zirconium zinc nitride Zr₂ZnN (space group Cmcm)
functional: r2SCAN+SOC
remark: doubtful: it includes the strain energy of another functional's geometry
ΔE_f: -1.2 eV/atom

scandium copper phosphide ScCu₂P₂ (space group P-3m1)
functional: r2SCAN
ΔE_f: -0.8 eV/atom

YBa₂HO₃ (space group P4/nmm)
functional: r2SCAN
ΔE_f: -2.7 eV/atom

Au-Cu-In compound Au₃Cu₄In₂ (space group C2/m)
functional: SevenNet-l3i5 (machine-learned potential)
ΔE_f: -0.1 eV/atom